Calculated properties

| Formula | Space group | Functional | Result |
|---|---|---|---|
| NaBeP | P4/nmm | HSEsol | cell volume V (6 atoms) 92.64 Å³; volume per atom 15.44 Å³ |
| Mg3RhCd2 | P4/mmm | PBEsol | cell volume V 109.5 Å³; number of formula units Z 1 |
| CoTaO3 | R-3 | PET-OMat-S (machine-learned potential) | cell volume V (hexagonal axes) 349.1 Å³; number of atoms in the cell 30 |
| Hg8S6SeTe | R3m | PET-OMat-S (machine-learned potential) | cell volume V (hexagonal axes) 1372 Å³; number of formula units Z 3 |
| InAl3AsSb3 | P3m1 | HSE06 | cell volume V 232.0 Å³; number of formula units Z 1; volume per atom 29.01 Å³ |
| Ga3As2Sb | I-4m2 | RPBE | cell volume V 320.6 Å³; number of formula units Z 2 |
| CdZn3Se3Te | Imm2 | Stillinger-Weber (force field) | cell volume V 813.4 Å³; number of formula units Z 4 |
| EuGeSbO6 | P312 | r2SCAN | cell volume V 113.0 Å³; number of atoms in the cell 9 |